First-principles data

Compound	Symmetry	Method	Volume [Å³ per atom]
Li₂SiN₂	P3̄m1	HSE06	7.8
NaMgCd3P3	R-3m	r2SCAN	22.4
Al₆Ni₁₁Y₂	R3̄m	r2SCAN	13.3
Ba2SmReO6	Fm-3m	PBE	15.5